Calculated properties

Calculations on Mg2SSe in R3m with DFT (PBE) yield a cell volume V (hexagonal axes) of 299.0 Å³ and a number of formula units Z of 3.
Calculations on Sm2MgIrO6 in P21/c, monoclinic with DFT (r2SCAN) yield a cell volume V (Z = 2) of 237.2 Å³.
Calculations on Cu2ZnO4 in Fd-3m, cubic with DFT (r2SCAN) yield a unit cell volume (Z = 8) of 568.1 Å³.
With HISS, we obtain for NaCaLaCl6 in P3, trigonal a unit cell volume of 212.8 Å³, a number of atoms in the cell of 9 and a volume per atom of 23.65 Å³.
With r²SCAN+rVV10, we obtain for NaPbCd2Cl8 in P2/m, monoclinic a cell volume V of 308.5 Å³ and a number of atoms in the cell of 12.
With PET-MAD-S 1.6 (machine-learned potential), we obtain for Ag2ZnGeS4 in I-42m a cell volume V of 343.2 Å³, a number of atoms in the cell of 16 and a volume per atom of 21.45 Å³.
Calculations on Sr3Bi2Se4Te2 in R-3m with r²SCAN+D3(BJ) yield a unit cell volume (hexagonal axes, Z = 3) of 1045 Å³.
With r²SCAN+U, we obtain for Cu2Ni3O5 in C2/m, monoclinic a volume of the conventional unit cell of 189.2 Å³ and a number of formula units Z of 2.
Calculations on Ga2SbBr in Cm, monoclinic with r²SCAN+D3(BJ) yield a conventional cell volume (Z = 6) of 698.8 Å³.
Calculations on Cu2ZrTe3 in P21/m, monoclinic with HSE06+D3(BJ) yield a volume of the unit cell of 283.9 Å³ and a number of atoms in the cell of 12.
With r²SCAN+D3(BJ)-ATM, we obtain for LiAg3 in Pm-3m, cubic a cell volume V of 64.96 Å³, a number of atoms in the cell of 4 and a volume per atom of 16.24 Å³.
Calculations on BaSrBi2O5 in Pnma with DFT (PBEsol) yield a cell volume of 722.3 Å³ and a number of atoms in the cell of 36.
With DFT (r2SCAN), we obtain for LiZnP in P63mc a cell volume V of 89.59 Å³, a number of atoms in the cell of 6 and a volume per atom of 14.93 Å³.
Calculations on TaGe in P63/mmc, hexagonal with DFT (PBE) yield a unit cell volume of 68.14 Å³ and a number of formula units Z of 2.
With DFT (PBE), we obtain for La2ScAlO6 in Fm-3m, cubic a cell volume V (40 atoms) of 488.1 Å³.
Calculations on Sr2Cd6In in Cmcm, orthorhombic with DFT (r2SCAN) yield a conventional cell volume (36 atoms) of 929.2 Å³.